First-principles data

formula	space group	theory	result
AlCo4Nb	#216	DFT-LDA	conventional cell volume 274.3 Å³; number of formula units Z 4
NbSSe	#156	PBE+D3(BJ)	unit cell volume 230.9 Å³; number of formula units Z 4
wurtzite ZnS	P63mc	r²SCAN	volume of the conventional unit cell (4 atoms) 78.36 Å³; volume per atom 19.59 Å³
In5P3As2	#8	r²SCAN	unit cell volume 536.3 Å³; number of formula units Z 2
Ag2KSb	#225	PET-OMat-S (machine-learned potential)	cell volume (16 atoms) 391.4 Å³; volume per atom 24.46 Å³
Ir2Sr2Rb2O9	#187	r²SCAN	unit cell volume 240.5 Å³; number of formula units Z 1
marcasite-type RuP2	#58	PET-MAD-S 1.6 (machine-learned potential)	cell volume (6 atoms) 87.85 Å³
PbGeF6	#166	r²SCANh	cell volume V (hexagonal axes) 305.0 Å³; number of formula units Z 3; volume per atom 12.71 Å³
ordered Hf0.5Zr0.5Ge	#6	HSE	unit cell volume (4 atoms) 73.40 Å³
SrK2P4O12	#82	r²SCAN	volume of the conventional unit cell 562.4 Å³; number of atoms in the cell 38
Ti4Si2N3	P63/mmc	r²SCAN	volume of the conventional unit cell 207.7 Å³; number of formula units Z 2
PdRh5Y6	#65	r²SCAN	cell volume V 483.9 Å³; number of formula units Z 2; volume per atom 20.16 Å³